LDA predicts that β-PbO (Pbcm) has a cell volume (8 atoms) of 145.5 Å³. optPBE-vdW predicts that Bi$_2$S$_2$Te (R3m) has a cell volume (hexagonal axes) of 450.8 Å³ and a number of formula units Z of 3. PBEsol gives KICl2 (P63/mmc) a cell volume (8 atoms) of 325.0 Å³. PBEsol gives NiAu$_2$Si (I4/mmm) a cell volume of 115.5 Å³, a number of atoms in the cell of 8 and a volume per atom of 14.44 Å³. rev-vdW-DF2 predicts that SbF$_5$ (P6$_3$/mmc) has a cell volume of 198.4 Å³ and a number of formula units Z of 2. rSCAN gives Zr$_3$O (R-3c) a cell volume (hexagonal axes) of 430.5 Å³ and a number of formula units Z of 6. SevenNet-l3i5 (machine-learned potential) predicts that PtCoSi4 (P4/mmm) has a cell volume (Z = 1) of 85.60 Å³. r2SCAN predicts that AuInSSe (Cm) (remark: doubtful: this method may have relaxed the cell to another structure than the given one) has a cell volume (Z = 2) of 216.4 Å³ and a volume per atom of 27.05 Å³.